First-principles data

r2SCAN+rVV10 run on amorphous In₀.₃₈Sn₀.₃₄W₀.₁₈Si₀.₁O₁.₉₉ (remark: a learned potential made the glass) finished: phonon entropy S_ph (T = 300 K) = 2.45 k_B per atom, zero-point energy (ZPE) = 71.4 meV per atom
r2SCAN+rVV10, harmonic, at constant volume run on Sc₂SiTe in R3̄m, #166 finished: harmonic vibrational heat capacity at 298 K calculated with r2SCAN = 92.0 J/(mol K)